Calculated properties

Formula & Symmetry & System & Theory & Formation energy with Fermi level in mid gap [eV] \\
\hline
Cu2HfTe2Se & C2/m & Mg on Cu's site, site 4i at 0.05 0 0.16, in the growth that favours it most & r²SCAN with HSE06 band edges & 1.27 \\